First-principles data

| Compound | Space group | System | Functional | Remark | Result |
|---|---|---|---|---|---|
| monoclinic Al6C6Cr8ScZr3 | Cm | double counting: fixed, bands: pbesol, kelvin: 600 | PBEsol+DMFT at 600 K with a fixed double counting | - | magnetic ions' share of the states at the poorer edge of the gap by DMFT, taken as 0 if there is no gap or a wide band sets it 0.00 %; electronic heat capacity coefficient by DMFT 70 mJ/(mol K²) |
| LiBaAgAs2 | I-4m2 | - | r²SCAN | - | energy above hull 0.0 meV/atom; cohesive energy 3.27 eV/atom; states at Fermi level 0.11 per eV per atom; unenhanced Sommerfeld coefficient 1.30 mJ/(mol K²); density 5.87 g/cm³ |
| orthorhombic AuCa4CuN2 | Amm2 | - | r²SCAN | - | energy above hull 56 meV/atom; cohesive energy 3.91 eV/atom; states at Fermi level 0.08 per eV per atom; unenhanced Sommerfeld coefficient 1.52 mJ/(mol K²); density 4.81 g/cm³; formation energy with spin-orbit coupling -0.749 eV/atom |
| tetragonal IrNdSi3 | I4mm | - | r²SCAN | 4f levels left out | energy above hull 0.0 meV/atom; states at Fermi level 0.27 per eV per atom; unenhanced Sommerfeld coefficient 3.20 mJ/(mol K²); density 7.89 g/cm³; formation energy with spin-orbit coupling -0.850 eV/atom |